crystal; symmetry; method; remark; result
ordered ZnS0.5Se0.25Te0.25; I-4; PBEsol; -; "conventional cell volume 351.1 Å³; number of atoms in the cell 16"
TaW2; C2/m; PBE; -; volume of the unit cell (18 atoms) 301.0 Å³
HfTa2Nb3N6; P-6m2; PET-OMat-S (machine-learned potential); -; cell volume V (12 atoms) 131.6 Å³
TiCuNi3Al; Amm2; EAM (force field); doubtful: it relaxed to a cell whose proportions differ from the given one's by over 8%; "cell volume (Z = 2) 157.3 Å³; volume per atom 13.11 Å³"
orthorhombic dimolybdenum carbide; -; PBEsol; -; "volume of the conventional unit cell 146.6 Å³; number of atoms in the cell 12"
1T-TaS2; P-3m1; r²SCAN+rVV10; -; "volume of the conventional unit cell (3 atoms) 58.32 Å³; volume per atom 19.44 Å³"
KBiTi2O6; Fm-3m; MACE-MPA-0 (machine-learned potential); -; conventional cell volume (Z = 4) 481.9 Å³
Ba2SiTe2S2; P-1; r²SCAN+rVV10; -; volume of the conventional unit cell (Z = 2) 454.2 Å³